{"compound": "YPd4Sn", "space_group": "Pbam", "method": "r2SCAN", "energy of formation [eV per atom]": -0.72}
{"compound": "sillenite Bi12GeO20", "method": "r2SCAN", "elastic constant C11 [GPa]": 122, "elastic constant C33 [GPa]": 122, "elastic constant C44 [GPa]": 25.3, "experiment": "C11 = 128 GPa (single crystal, 300 K), C44 = 25.5 GPa (cubic, single crystal)"}
{"compound": "cadmium thorium bromide (CdThBr6)", "space_group": "C2/m, #12", "method": "rVV10", "remark": "without LO-TO splitting", "top optical phonon [cm⁻¹]": 185}
{"compound": "Ba2RhAuGe", "space_group": "P4/nmm", "method": "r2SCAN", "unscreened plasma energy of free electrons [eV]": 1.79, "least unscreened plasma energy over polarisations [eV]": 1.43, "lowest plasmon [eV]": 9.53, "plasmonic quality −ε1/ε2 at 633 nm": 0.23, "sunlight absorbed by an opaque piece [%]": 51, "daylight through a 10 nm film [%]": 45}